Computed values

compound & symmetry & method & C44 [GPa] & C55 [GPa] & C66 [GPa] & C14 [GPa] & C15 [GPa] & C16 [GPa] \\
\hline
Ti₄SrO₈ & P-1 & r2SCAN+U & 19.7 & 21.5 & 86.3 & -9.6 & -1.2 & 10.7 \\